Computed values

Task: estimate the r2SCAN+rVV10 result for Tl₂LaPuS₄ (space group P2/m, #10).
Answer: lanthanum electric field gradient (Vzz) 6.23 ×10²¹ V/m², La-site field-gradient asymmetry parameter 0.21, La NQCC (absolute value) 31.0 MHz and highest-frequency La NQR line 6.62 MHz

Q: What does r2SCAN give for NaAl(CO₃)(OH)₂ (space group Imma, #74)?
A: The sodium electric field gradient (Vzz) is -1.49 ×10²¹ V/m², the Na-site field-gradient asymmetry parameter is 0.44, the Na NQCC (absolute value) is 3.75 MHz, the highest-frequency Na NQR line is 1.94 MHz, the aluminum electric field gradient (Vzz) is 1.77 ×10²¹ V/m² and the Al-site field-gradient asymmetry parameter is 0.34.

Task: estimate the r2SCAN result for SrRh₂P₄ (space group I4/mmm, #139).
Answer: phosphorus electric field gradient (Vzz) 5.94 ×10²¹ V/m² and P-site field-gradient asymmetry parameter 0.55

Q: What does r2SCAN+rVV10 give for C₁₄H₁₄Zr (space group Cc, #9)?
A: The zirconium electric field gradient (Vzz) is 8.14 ×10²¹ V/m², the Zr-site field-gradient asymmetry parameter is 0.06, the Zr NQCC (absolute value) is 34.7 MHz and the highest-frequency Zr NQR line is 10.4 MHz.

Task: estimate the r2SCAN result for La₂CrNi₃As₄ (space group P4̄m2, #115).
Answer: lanthanum electric field gradient (Vzz) 0.33 ×10²¹ V/m², La-site field-gradient asymmetry parameter 0.35, La NQCC (absolute value) 1.66 MHz, highest-frequency La NQR line 0.350 MHz, chromium electric field gradient (Vzz) 0.41 ×10²¹ V/m² and Cr-site field-gradient asymmetry parameter 0.00

Task: estimate the r2SCAN result for Fe₁₉GaN₅ (space group P4/m, #83).
Answer: gallium electric field gradient (Vzz) 0.05 ×10²¹ V/m², Ga-site field-gradient asymmetry parameter 0.00, Ga NQCC (absolute value) 0.211 MHz and highest-frequency Ga NQR line 0.106 MHz

Q: What does r2SCAN give for Cu₂Au₈Ge (space group Immm, #71)?
A: The copper electric field gradient (Vzz) is 0.27 ×10²¹ V/m², the Cu-site field-gradient asymmetry parameter is 0.68, the Cu NQCC (absolute value) is 1.41 MHz, the highest-frequency Cu NQR line is 0.759 MHz and the germanium electric field gradient (Vzz) is 3.34 ×10²¹ V/m².

Q: What does r2SCAN give for Ba₅Os₃O₁₅Cl (space group P6₃cm, #185)?
A: The chlorine electric field gradient (Vzz) is 0.22 ×10²¹ V/m², the Cl-site field-gradient asymmetry parameter is 0.00, the Cl NQCC (absolute value) is 0.437 MHz and the highest-frequency Cl NQR line is 0.219 MHz.

Q: What does r2SCAN+rVV10 give for K₂BaCaSb₂ (space group Pmc2₁, #26)?
A: The barium electric field gradient (Vzz) is 6.31 ×10²¹ V/m², the Ba-site field-gradient asymmetry parameter is 0.06, the Ba NQCC (absolute value) is 36.0 MHz, the highest-frequency Ba NQR line is 18.0 MHz, the calcium electric field gradient (Vzz) is -1.26 ×10²¹ V/m² and the Ca-site field-gradient asymmetry parameter is 0.89.

Q: What does r2SCAN give for Ca₂Zn₄Ga₃Ge (space group P4̄m2, #115)?
A: The calcium electric field gradient (Vzz) is 1.22 ×10²¹ V/m², the Ca-site field-gradient asymmetry parameter is 0.40, the Ca NQCC (absolute value) is 1.21 MHz, the highest-frequency Ca NQR line is 0.254 MHz, the germanium electric field gradient (Vzz) is -7.73 ×10²¹ V/m² and the Ge-site field-gradient asymmetry parameter is 0.00.

Task: estimate the r2SCAN+rVV10 result for K₂NaInBr₆ (space group P2₁/c, #14).
Answer: potassium electric field gradient (Vzz) -0.66 ×10²¹ V/m², K-site field-gradient asymmetry parameter 0.19, K NQCC (absolute value) 0.964 MHz, highest-frequency K NQR line 0.485 MHz, sodium electric field gradient (Vzz) 0.168 ×10²¹ V/m² and Na-site field-gradient asymmetry parameter 0.52

Q: What does r2SCAN give for HfZrZn (space group I4mm, #107)?
A: The hafnium electric field gradient (Vzz) is 0.11 ×10²¹ V/m², the Hf-site field-gradient asymmetry parameter is 0.00, the Hf NQCC (absolute value) is 8.96 MHz, the highest-frequency Hf NQR line is 1.92 MHz, the zirconium electric field gradient (Vzz) is -0.53 ×10²¹ V/m² and the Zr-site field-gradient asymmetry parameter is 0.00.

Task: estimate the r2SCAN result for SrHBr (space group P4/nmm, #129).
Answer: strontium electric field gradient (Vzz) 2.22 ×10²¹ V/m², Sr-site field-gradient asymmetry parameter 0.00, Sr NQCC (absolute value) 16.4 MHz, highest-frequency Sr NQR line 2.73 MHz, hydrogen electric field gradient (Vzz) -0.019 ×10²¹ V/m² and H-site field-gradient asymmetry parameter 0.00

Task: estimate the r2SCAN+rVV10 result for Ba₆Bi₃As (space group P2₁/c, #14).
Answer: arsenic electric field gradient (Vzz) 4.21 ×10²¹ V/m², As-site field-gradient asymmetry parameter 0.45, As NQCC (absolute value) 31.7 MHz and highest-frequency As NQR line 16.4 MHz

Task: estimate the r2SCAN result for SrAcScO₄ (space group I4mm, #107).
Answer: strontium electric field gradient (Vzz) -7.08 ×10²¹ V/m², Sr-site field-gradient asymmetry parameter 0.00, Sr NQCC (absolute value) 52.2 MHz, highest-frequency Sr NQR line 8.70 MHz, scandium electric field gradient (Vzz) 4.42 ×10²¹ V/m² and Sc-site field-gradient asymmetry parameter 0.00

Task: estimate the r2SCAN result for YScAu (space group P6̄2m, #189).
Answer: yttrium electric field gradient (Vzz) 3.56 ×10²¹ V/m², Y-site field-gradient asymmetry parameter 0.54, scandium electric field gradient (Vzz) -0.89 ×10²¹ V/m², Sc-site field-gradient asymmetry parameter 0.03, Sc NQCC (absolute value) 4.72 MHz and highest-frequency Sc NQR line 1.01 MHz

Task: estimate the r2SCAN+rVV10 result for C₆H₁₈N₂O₆P₂ (space group P2₁/c, #14).
Answer: phosphorus electric field gradient (Vzz) -2.42 ×10²¹ V/m², P-site field-gradient asymmetry parameter 0.91, nitrogen electric field gradient (Vzz) -4.01 ×10²¹ V/m², N-site field-gradient asymmetry parameter 0.18, N NQCC (absolute value) 1.98 MHz and highest-frequency N NQR line 1.58 MHz

Q: What does r2SCAN+U+rVV10 give for MgCrCl4 (space group C2/c)?
A: The magnesium electric field gradient (Vzz) is -0.72 ×10²¹ V/m², the Mg-site field-gradient asymmetry parameter is 0.50, the Mg NQCC (absolute value) is 3.45 MHz, the highest-frequency Mg NQR line is 0.991 MHz, the chromium electric field gradient (Vzz) is -6.61 ×10²¹ V/m² and the Cr-site field-gradient asymmetry parameter is 0.25.

Q: What does r2SCAN give for Ti5Ir4Zn (space group P4/mmm)?
A: The zinc electric field gradient (Vzz) is 0.96 ×10²¹ V/m², the Zn-site field-gradient asymmetry parameter is 0.00, the Zn NQCC (absolute value) is 2.84 MHz and the highest-frequency Zn NQR line is 0.853 MHz.

Task: estimate the r2SCAN+rVV10 result for C₈H₂Cu₂N₁₂O (space group C2/c, #15).
Answer: oxygen electric field gradient (Vzz) -13.1 ×10²¹ V/m², O-site field-gradient asymmetry parameter 0.84, O NQCC (absolute value) 8.09 MHz, highest-frequency O NQR line 2.20 MHz, hydrogen electric field gradient (Vzz) 3.83 ×10²¹ V/m² and H-site field-gradient asymmetry parameter 0.10

Task: estimate the r2SCAN result for Ca₂Os₃B₅ (space group C2, #5).
Answer: calcium electric field gradient (Vzz) -2.84 ×10²¹ V/m², Ca-site field-gradient asymmetry parameter 0.31, Ca NQCC (absolute value) 2.80 MHz and highest-frequency Ca NQR line 0.595 MHz

Q: What does r2SCAN give for KIrAsO₆ (space group P312, #149)?
A: The potassium electric field gradient (Vzz) is -2.80 ×10²¹ V/m², the K-site field-gradient asymmetry parameter is 0.00, the K NQCC (absolute value) is 4.09 MHz, the highest-frequency K NQR line is 2.04 MHz, the arsenic electric field gradient (Vzz) is 2.40 ×10²¹ V/m² and the As-site field-gradient asymmetry parameter is 0.08.

Task: estimate the r2SCAN result for Ti₂Ta₃Al₃ (space group Pmmm, #47).
Answer: titanium electric field gradient (Vzz) -3.41 ×10²¹ V/m², Ti-site field-gradient asymmetry parameter 0.86, Ti NQCC (absolute value) 20.3 MHz and highest-frequency Ti NQR line 4.01 MHz

Q: What does r2SCAN give for Nb₆MnFe (space group I4/mmm, #139)?
A: The manganese electric field gradient (Vzz) is -2.57 ×10²¹ V/m², the Mn-site field-gradient asymmetry parameter is 0.00, the Mn NQCC (absolute value) is 20.5 MHz, the highest-frequency Mn NQR line is 6.16 MHz, the iron electric field gradient (Vzz) is -3.40 ×10²¹ V/m² and the Fe-site field-gradient asymmetry parameter is 0.00.